Crystal & Space group & Functional & Remark & Electron effective mass [m_e] \\
\hline
orthorhombic Sr2Fe2O5 & No. 57 & r2SCAN+U & - & 15.00 \\
orthorhombic Cd3(BO3)(PO4) & No. 33 & r2SCAN meta-GGA & - & 0.41 \\
monoclinic Al4SiGe3P4 & No. 8 & DFT (PBEsol) & doubtful & 0.27 \\
TlRbLa2O4 & P-6m2 & DFT (PBEsol) & doubtful & 1.93 \\
monoclinic CrPSe3 & No. 11 & r2SCAN+rVV10 & - & 1.10 \\
monoclinic MgGeSbAsO8 & No. 8 & DFT (PBEsol) & - & 0.33 \\
orthorhombic Na2MgCl4 & No. 55 & r2SCAN meta-GGA & - & 0.41 \\
Rb2NaNF6 & Fm-3m & r2SCAN+D3(BJ) & - & 1.55 \\
orthorhombic CsTiI2Cl & No. 63 & r2SCAN+U+rVV10 & - & 11.00 \\
orthorhombic La2OTeS & No. 46 & SCAN+rVV10 & - & 0.44 \\
hexagonal SrPtO3 & No. 186 & DFT (PBEsol) & - & 2.06 \\
monoclinic MgHg(SO4)2 & No. 12 & r2SCAN meta-GGA & - & 0.93 \\
monoclinic Mg2ZnN2 & No. 12 & DFT (PBEsol) & - & 0.17 \\
cubic RbNa2P & No. 225 & DFT-LDA & - & 0.09 \\
triclinic CuHg2GaSe2S2 & No. 1 & HSE06 hybrid DFT & - & 0.08 \\
cubic Rb2SiH6 & No. 225 & vdW-DF2 & - & 0.44 \\